Simulation summary

DFT (PBEsol) run on WNiCu2 (space group P4mm) finished: unit cell volume (4 atoms) = 48.76 Å³
DFT (r2SCAN) run on ZrSi (space group Cmmm) finished: unit cell volume = 73.15 Å³, number of atoms in the cell = 4, volume per atom = 18.29 Å³
MACE-MPA-0 (machine-learned potential) run on delafossite AgInO2 (space group R-3m) finished: unit cell volume (hexagonal axes) = 186.9 Å³, number of formula units Z = 3
DFT (PBEsol) run on BaMnS2O8 (space group R-3) finished: unit cell volume (hexagonal axes) = 462.7 Å³, number of atoms in the cell = 36
r2SCAN+U run on BaFe3TiO7 (space group P312) finished: unit cell volume (Z = 1) = 161.5 Å³
DFT (r2SCAN) run on Zn4Zr2SiGeN8 (space group P1) finished: unit cell volume (16 atoms) = 195.4 Å³
rev-vdW-DF2 run on ZrSnTe4 (space group Cmc2_1) finished: unit cell volume (Z = 4) = 758.9 Å³, volume per atom = 31.62 Å³
DFT (r2SCAN) run on LiSc2O3 (space group Immm) finished: unit cell volume = 123.1 Å³, number of formula units Z = 2, volume per atom = 10.26 Å³
PET-OMat-S (machine-learned potential) run on Mn2ZnAl (space group P4/mmm) finished: unit cell volume (4 atoms) = 53.40 Å³
SevenNet-0 (machine-learned potential) run on CrZn2Te3 (space group Imm2) finished: unit cell volume (Z = 2) = 359.1 Å³
PET-OMat-S (machine-learned potential) run on NiAs-type SnCu (space group P63/mmc) finished: unit cell volume (Z = 2) = 77.63 Å³
r2SCAN-L run on Cs2NaSmCl6 (space group Fm-3m) finished: unit cell volume = 1241 Å³, number of atoms in the cell = 40
r2SCAN+rVV10 run on Ag5CuBr8 (space group I-4) finished: unit cell volume = 721.6 Å³, number of formula units Z = 2
DFT (r2SCAN) run on CdZnTe2 (space group P3m1) finished: unit cell volume = 254.7 Å³, number of atoms in the cell = 8
DFT (r2SCAN) run on Li6VO5Cl (space group F-43m) finished: unit cell volume (Z = 4) = 590.7 Å³
SCAN run on Ga3SbTe2 (space group P-3m1) finished: unit cell volume = 146.1 Å³, number of formula units Z = 1
DFT (PBEsol) run on Sn5S2SeTe2 (space group C2/m) finished: unit cell volume (20 atoms) = 539.4 Å³
DFT (r2SCAN) run on Au5Al4 (space group Immm) finished: unit cell volume (Z = 2) = 296.8 Å³
vdW-DF3-opt2 run on CdInAlSe3Te (space group P1) finished: unit cell volume = 200.5 Å³, number of atoms in the cell = 7
r2SCAN+rVV10 run on ZnInTe (space group I4/mmm) finished: unit cell volume (12 atoms) = 347.0 Å³
DFT (PBE) run on ZrSiCSn (space group Pmm2) finished: unit cell volume = 75.59 Å³, number of atoms in the cell = 4
DFT (r2SCAN) run on PdAs (space group Pm-3m) finished: unit cell volume (Z = 1) = 32.26 Å³
AM05 run on NiSbTe (space group Pmn2_1) finished: unit cell volume (6 atoms) = 127.7 Å³
SevenNet-l3i5 (machine-learned potential) run on SrLaO4 (space group C2/m) finished: unit cell volume = 401.2 Å³, number of formula units Z = 4, volume per atom = 16.72 Å³
SevenNet-l3i5 (machine-learned potential) run on Cs3Bi (space group Fm-3m) finished: unit cell volume = 850.1 Å³, number of formula units Z = 4
DFT (r2SCAN) run on Ta3Nb3W2 (space group Pmmm) finished: unit cell volume (8 atoms) = 138.9 Å³
DFT (r2SCAN) run on Rh2InAl (space group P4/mmm) finished: unit cell volume (4 atoms) = 59.40 Å³
PBE+D3(BJ) run on Al4TeSeS2 (space group P3m1) finished: unit cell volume = 194.3 Å³, number of formula units Z = 1
MACE-MPA-0 (machine-learned potential) run on YbCuIn2 (space group Cmcm) finished: unit cell volume = 357.5 Å³, number of atoms in the cell = 16, volume per atom = 22.35 Å³
PET-MAD-S 1.6 (machine-learned potential) run on YGaAl2N4 (space group P-42m) finished: unit cell volume (8 atoms) = 99.31 Å³, volume per atom = 12.41 Å³
DFT (r2SCAN) run on Ag2Au2Sn (space group Cm) finished: unit cell volume (Z = 2) = 185.5 Å³, volume per atom = 18.55 Å³
r2SCAN+U run on NiGeO3 (space group Pnma) finished: unit cell volume = 213.6 Å³, number of formula units Z = 4